First-principles data

HSE06 predicts that LiCuThSe3 (Cmcm) has a calculated electronic band gap of 2.7 eV.

HSE06 gives Cd2BaSb2 (P-3m1) a calculated electronic band gap of 0.5 eV.

r2SCAN predicts that CdNa2Cl4 (Pbam) has a calculated electronic band gap of 4.4 eV.

HSE06 predicts that WHg2Te2O8 (C2/c) has a calculated electronic band gap of 4.6 eV.

HSE06 predicts that UTl4O5 (I4/m) has a calculated electronic band gap of 2.5 eV.

HSE06@PBE gives the (11-20) surface of InY2AlN4 (P3m1) (7.2 Å film) a calculated electronic band gap of 2.2 eV.

PBE predicts that antifluorite Li2Se has a calculated electronic band gap of 3.0 eV.

GW (G0W0@LDA) predicts that Al3AsSb2 (P3m1) has a calculated electronic band gap of 0.8 eV.